Calculated properties

Calculations on lithium yttrium tungstate [P2/c] with r²SCAN shifted to the HSE06 gap yield a refractive index at long wavelengths of 2.07, an electronic permittivity of 4.29, a refractive index at 589 nm of 2.12, a birefringence at long wavelengths of 0.096, a birefringence at 589 nm of 0.104 and a Abbe number of 31.

Experimentally, TaSbO4 (Pna21) has a refractive index of 2.374 (stibiotantalite, at 589 nm, least principal value) and a size of the birefringence of 0.08 (stibiotantalite, single crystal, at 589 nm). With r²SCAN shifted to the HSE06 gap, we obtain for stibiotantalite (TaSbO4) a refractive index at long wavelengths of 2.24, an electronic permittivity of 5.01, a refractive index at 589 nm of 2.32, a birefringence at long wavelengths of 0.084, a birefringence at 589 nm of 0.098 and a Abbe number of 22.

With r²SCAN+U shifted to the HSE06 gap, we obtain for SrNi2P2O8 [P-1] a refractive index at long wavelengths of 1.73, an electronic permittivity of 2.99, a refractive index at 589 nm of 1.75, a birefringence at long wavelengths of 0.032, a birefringence at 589 nm of 0.034 and a Abbe number of 57.

Calculations on Ni2La3RaO8 [Amm2] with r²SCAN+U shifted to the HSE06 gap yield a refractive index at long wavelengths of 2.63, an electronic permittivity of 6.92, a birefringence at long wavelengths of 0.595, a birefringence at 589 nm of 0.985 and an onset of direct absorption at 1 per μm of 1.37 eV.

With r²SCAN+rVV10 shifted to the HSE06 gap, we obtain for CsFe2S3 [Cmcm] a refractive index at long wavelengths of 2.41, an electronic permittivity of 5.80, a refractive index at 589 nm of 2.72, a birefringence at long wavelengths of 0.435, a birefringence at 589 nm of 0.632 and an onset of direct absorption at 1 per μm of 2.51 eV.

Calculations on TiIn2RbI6 [P1] with r²SCAN+U+rVV10 shifted to the HSE06 gap yield a refractive index at long wavelengths of 2.28, an electronic permittivity of 5.22, a refractive index at 589 nm of 2.38, a birefringence at long wavelengths of 0.120, a birefringence at 589 nm of 0.419 and an onset of direct absorption at 1 per μm of 1.73 eV.

With r²SCAN+rVV10 shifted to the HSE06 gap, we obtain for NbK2Cl4F2 [C2/m] a refractive index at long wavelengths of 1.71, an electronic permittivity of 2.91, a refractive index at 589 nm of 1.74, a birefringence at long wavelengths of 0.107, a birefringence at 589 nm of 0.129 and an onset of direct absorption at 1 per μm of 3.08 eV.

Calculations on C14H28CdN2O12S2 [P-1] with r²SCAN+rVV10 shifted to the HSE06 gap yield a refractive index at long wavelengths of 1.63, an electronic permittivity of 2.66, a refractive index at 589 nm of 1.66, a birefringence at long wavelengths of 0.166, a birefringence at 589 nm of 0.187 and a Abbe number of 35.

With r²SCAN shifted to the HSE06 gap, we obtain for InBaLiF6 [P-31c] a refractive index at long wavelengths of 1.45, an electronic permittivity of 2.09, a refractive index at 589 nm of 1.45, a birefringence at long wavelengths of 0.002, a birefringence at 589 nm of 0.002 and a Abbe number of 87.

Calculations on Li2Fr3F5 [Fmm2] with r²SCAN shifted to the HSE06 gap yield a refractive index at long wavelengths of 1.56, an electronic permittivity of 2.45, a refractive index at 589 nm of 1.58, a birefringence at long wavelengths of 0.002, a birefringence at 589 nm of 0.002 and a Abbe number of 74.

With r²SCAN shifted to the HSE06 gap, we obtain for Ag2Zn(CO3)2 [R-3] a refractive index at long wavelengths of 1.85, an electronic permittivity of 3.43, a refractive index at 589 nm of 1.88, a birefringence at long wavelengths of 0.194, a birefringence at 589 nm of 0.209 and a Abbe number of 38.

With r²SCAN+rVV10 shifted to the HSE06 gap, we obtain for KPuTe4 [P4/nbm] a refractive index at long wavelengths of 3.12, an electronic permittivity of 9.74, a refractive index at 589 nm of 3.63, a birefringence at long wavelengths of 0.991, a birefringence at 589 nm of 1.513 and an onset of direct absorption at 1 per μm of 1.24 eV.

With r²SCAN shifted to the HSE06 gap, we obtain for Tl2Ge2O7 [Fd-3m] a refractive index at long wavelengths of 2.24, an electronic permittivity of 5.04, a refractive index at 589 nm of 2.46, an onset of direct absorption at 1 per μm of 2.20 eV, a calculated onset above band gap of 0.87 eV and an onset of direct absorption at 10 per μm of 2.92 eV.

Calculations on SnBi2SrS6 [R3] with r²SCAN+rVV10 shifted to the HSE06 gap yield a refractive index at long wavelengths of 2.93, an electronic permittivity of 8.61, a refractive index at 589 nm of 3.55, a birefringence at long wavelengths of 0.055, a birefringence at 589 nm of 0.094 and an onset of direct absorption at 1 per μm of 2.16 eV.

With r²SCAN shifted to the HSE06 gap, we obtain for NpHgGe2O8 [C2/m] a refractive index at long wavelengths of 1.93, an electronic permittivity of 3.72, a refractive index at 589 nm of 2.00, a birefringence at long wavelengths of 0.087, a birefringence at 589 nm of 0.086 and a Abbe number of 16.

Calculations on SnHfO4 [I41/a] with r²SCAN shifted to the HSE06 gap yield a refractive index at long wavelengths of 2.06, an electronic permittivity of 4.26, a refractive index at 589 nm of 2.10, a birefringence at long wavelengths of 0.070, a birefringence at 589 nm of 0.075 and a Abbe number of 40.

With r²SCAN+U+rVV10 shifted to the HSE06 gap, we obtain for CrTl3Cs3Br8 [C2/m] a refractive index at long wavelengths of 1.76, an electronic permittivity of 3.10, a refractive index at 589 nm of 1.80, a birefringence at long wavelengths of 0.029, a birefringence at 589 nm of 0.031 and a Abbe number of 28.

Calculations on Cr2Se2IBr [Pmm2] with r²SCAN+rVV10 shifted to the HSE06 gap yield a refractive index at long wavelengths of 3.04, an electronic permittivity of 9.23, a refractive index at 589 nm of 2.72, a birefringence at long wavelengths of 0.969, a birefringence at 589 nm of 1.338 and an onset of direct absorption at 1 per μm of 1.05 eV.

Calculations on Fr4ZrSe4 [I-42m] with r²SCAN+rVV10 shifted to the HSE06 gap yield a refractive index at long wavelengths of 2.05, an electronic permittivity of 4.20, a refractive index at 589 nm of 2.16, a birefringence at long wavelengths of 0.014, a birefringence at 589 nm of 0.015 and a Abbe number of 11.

With r²SCAN shifted to the HSE06 gap, we obtain for NaBi3O4Br2 [Amm2] a refractive index at long wavelengths of 2.21, an electronic permittivity of 4.88, a refractive index at 589 nm of 2.29, a birefringence at long wavelengths of 0.130, a birefringence at 589 nm of 0.147 and a Abbe number of 20.

With r²SCAN+rVV10 shifted to the HSE06 gap, we obtain for InCu2KCl6 [R-3] a refractive index at long wavelengths of 1.81, an electronic permittivity of 3.28, a refractive index at 589 nm of 1.87, a birefringence at long wavelengths of 0.148, a birefringence at 589 nm of 0.194 and a Abbe number of 14.

With r²SCAN+rVV10 shifted to the HSE06 gap, we obtain for C13H11Br2NO [P-1] a refractive index at long wavelengths of 2.00, an electronic permittivity of 3.99, a refractive index at 589 nm of 2.17, a birefringence at long wavelengths of 0.754, a birefringence at 589 nm of 0.985 and an onset of direct absorption at 1 per μm of 2.65 eV.

With r²SCAN+U shifted to the HSE06 gap, we obtain for IrCoSr3O6 [C2/c] a refractive index at long wavelengths of 2.17, an electronic permittivity of 4.70, a refractive index at 589 nm of 1.92, a birefringence at long wavelengths of 0.201, a birefringence at 589 nm of 0.507 and an onset of direct absorption at 1 per μm of 1.83 eV.

Calculations on BaAgTeCl [P4/nmm] with r²SCAN+rVV10 shifted to the HSE06 gap yield a refractive index at long wavelengths of 2.47, an electronic permittivity of 6.08, a refractive index at 589 nm of 2.68, a birefringence at long wavelengths of 0.143, a birefringence at 589 nm of 0.217 and an onset of direct absorption at 1 per μm of 2.79 eV.